Simulation summary

## SnNiSb2S6 in No. 14, spin-paired calculation
r2SCAN+rVV10 results
formation enthalpy: -0.33 eV per atom

## Y5In2Bi intermetallic in No. 140
r2SCAN meta-GGA results
electron population outside the atomic regions per formula unit: 0.29